Crystal & Symmetry & Method & Remark & Lead of parallel spins by the RPA [meV per magnetic atom] \\
\hline
rock-salt manganese(II) oxide & Fm$\bar{3}$m & the RPA on the spins' coupling (on r2SCAN+U's orbitals) & - & -69 \\
Mn$_2$Li$_4$Si$_3$O$_{10}$ & C2/c & the RPA on the spins' coupling (on r2SCAN+U's orbitals) & too small to rank the orders & -2 \\